r2SCAN+rVV10 run on BaO16Sr15 (Im-3m) finished: volume of the unit cell = 1103 Å³, number of formula units Z = 2
PBEsol run on AlGaN2 (P3m1) finished: cell volume = 43.68 Å³, number of formula units Z = 1
r2SCAN-L run on IrO3Sr2 (Immm) finished: volume of the unit cell (12 atoms) = 184.1 Å³
PBE run on zirconium orthogermanate (P-4m2) finished: unit-cell volume (Z = 1) = 65.67 Å³
PBEsol run on Er4HgPb4S11 (C2/m) finished: unit cell volume = 954.8 Å³, number of atoms in the cell = 40
PBEsol run on FeLaN2 (P3121) finished: cell volume V (12 atoms) = 163.4 Å³
r²SCAN run on BaAuSn (Pnma) finished: unit cell volume = 346.2 Å³, number of formula units Z = 4
PET-OMat-S (machine-learned potential) run on Pd6Sc4TiV (C2/m) finished: unit cell volume (24 atoms) = 417.6 Å³, volume per atom = 17.40 Å³